Formula, Functional, Remark, Result
Imm2 Cu2GeTe3(121) on P63/mmc Na3Sb(10-10), r²SCAN+rVV10 with HSE06 band edges, this method failed a lab check: a barrier's change between two metals on one substrate, Schottky barrier height for electrons 0.669 eV; Schottky barrier height for holes 0.219 eV
Al₃Sc(111)/YF₃(001) interface, r²SCAN+rVV10 with HSE06 band edges, -, Schottky barrier height for electrons 3.43 eV
α-FeSi₂/SiGe(001) interface, r²SCAN with HSE06 band edges, -, Schottky barrier height for electrons 0.78 eV; Schottky barrier height for holes 0.26 eV
tetragonal W₂B(101) deposited on rhombohedral BaSiF₆(11-20), r²SCAN+rVV10 with HSE06 band edges, this method failed a lab check: a barrier's change between two metals on one substrate, Schottky barrier height for electrons 3.43 eV; Schottky barrier height for holes 6.88 eV
P63/mmc Mo2GaC(0001) on Fm-3m K2S(111), r²SCAN+rVV10 with HSE06 band edges, this method failed a lab check: a barrier's change between two metals on one substrate, Schottky barrier height for electrons 0.247 eV; Schottky barrier height for holes 3.11 eV
a-Si₀.₇Zr₀.₃O₂/monolayer WS₂ interface, r²SCAN with hybrid band edges, a learned potential made the glass; this method failed its lab check, conduction band offset (Si₀.₇Zr₀.₃O₂ relative to WS₂) 2.302 eV; valence band offset (WS₂ relative to Si₀.₇Zr₀.₃O₂) 3.799 eV
ZrW₂/4H-SiC(000-1) interface, r²SCAN with HSE06 band edges, this method failed its lab check, Schottky barrier height for electrons 1.51 eV; Schottky barrier height for holes 1.63 eV
orthorhombic SrSn(111) deposited on tetragonal BaSrTi₂O₆(100) [perovskite (110)], r²SCAN+rVV10 with HSE06 band edges, this method failed a lab check: a barrier's change between two metals on one substrate, Schottky barrier height for electrons 0.07 eV; Schottky barrier height for holes 3.23 eV
a-Ba₀.₈Ga₀.₂O₀.₉₄N₀.₁/GaN interface, r²SCAN with hybrid band edges, a learned potential made the glass; this method failed a lab check: barrier for electrons, conduction band offset (Ba₀.₈Ga₀.₂O₀.₉₄N₀.₁ relative to GaN) 0.247 eV
ZrSi₂/Ga₂AsSb(110) interface, r²SCAN with HSE06 band edges, this method failed a lab check: a barrier's change between two contacts on one III–V crystal; this method failed a lab check: a barrier's change between two nitrides or other such compounds on Si or Ge, Schottky barrier height for electrons -0.07 eV; Schottky barrier height for holes 0.48 eV
hexagonal Mo₂GaC(10-12) deposited on tetragonal LaOCl(001), r²SCAN+rVV10 with HSE06 band edges, this method failed a lab check: a barrier's change between two metals on one substrate, Schottky barrier height for electrons 1.30 eV; Schottky barrier height for holes 4.30 eV
Fm-3m Au(111) on Cmce BaB2Se6(001), r²SCAN+rVV10 with HSE06 band edges, this method failed a lab check: a barrier's change between two metals on one substrate, Schottky barrier height for electrons 1.20 eV; Schottky barrier height for holes 1.39 eV
Fm-3m Co2FeAl(110) on I-42d ZnSnP2(110), r²SCAN+rVV10 with HSE06 band edges, this method failed a lab check: a barrier's change between two metals on one substrate, Schottky barrier height for electrons 0.56 eV; Schottky barrier height for holes 1.16 eV
"P63/mmc Zr(10-11) on I-42m Zr3GeO8(101), fit 2", r²SCAN+rVV10 with HSE06 band edges, this method failed a lab check: a barrier's change between two metals on one substrate, Schottky barrier height for electrons 0.875 eV; Schottky barrier height for holes 4.84 eV
cubic PtSn₂(110) deposited on monoclinic Sc₂Si₂O₇(010), r²SCAN+rVV10 with HSE06 band edges, this method failed a lab check: a barrier's change between two metals on one substrate, Schottky barrier height for electrons 2.71 eV; Schottky barrier height for holes 3.68 eV
Li(110)/SrO(001) interface, r²SCAN+rVV10 with HSE06 band edges, -, Schottky barrier height for electrons 0.773 eV
Lu₃Si₅/AlGaN₂(0001) interface, r²SCAN with HSE06 band edges, this method failed its lab check, Schottky barrier height for electrons 1.78 eV; Schottky barrier height for holes 2.41 eV
monolayer HfS₂ contacted by ZrN(100), r²SCAN+rVV10 with HSE06 band edges, "this method failed a lab check: a barrier's change between two contacts, against spectra", Schottky barrier height for electrons 0.216 eV; Schottky barrier height for holes 1.84 eV
NiBi₂/Ge(110) interface, r²SCAN with HSE06 band edges, this method failed its lab check, Schottky barrier height for electrons 0.64 eV; Schottky barrier height for holes 0.02 eV
"hexagonal WC(10-10) deposited on cubic Ge(111), lattice match 2", r²SCAN+rVV10 with HSE06 band edges, this method failed a lab check: a barrier's change between two metals on one substrate, Schottky barrier height for electrons 0.811 eV; Schottky barrier height for holes -0.140 eV
cubic TaC(100) deposited on monoclinic Ba₃As₁₄(001), r²SCAN+rVV10 with HSE06 band edges, this method failed a lab check: a barrier's change between two metals on one substrate, Schottky barrier height for electrons 0.99 eV; Schottky barrier height for holes 0.77 eV
"Nb₅Si₃/Si(001) interface, with segregated Ti", r²SCAN with HSE06 band edges, this method failed its lab check, Schottky barrier height for electrons 0.39 eV; Schottky barrier height for holes 0.73 eV
orthorhombic Nb₂B₃(010) deposited on monoclinic Ta₂O₅(111), r²SCAN+rVV10 with HSE06 band edges, this method failed a lab check: a barrier's change between two metals on one substrate, Schottky barrier height for electrons 0.935 eV; Schottky barrier height for holes 3.75 eV
cubic Fe(110) deposited on X₁-La₂SiO₅(100), r²SCAN+rVV10 with HSE06 band edges, this method failed a lab check: a barrier's change between two metals on one substrate, Schottky barrier height for electrons 2.11 eV; Schottky barrier height for holes 4.13 eV